Computed values

We ran an estimate of the branch point (r²SCAN+rVV10) on Tl₆PbCd₉Te₆F₁₄ (I4̄m2) and found that its charge neutrality level (CNL) measured from the top of the valence band is 0.55 eV.
We ran an estimate of the branch point (r²SCAN) on ordered BeGeAs₀.₅P₁.₅ (C2) and found that its charge neutrality level (CNL) measured from the top of the valence band is 0.11 eV.
When ordered Mg₁.₄Zn₁.₆InNS₃ (Pmc2₁) is calculated with an estimate of the branch point (r²SCAN), the charge neutrality level (CNL) measured from the top of the valence band is 1.65 eV.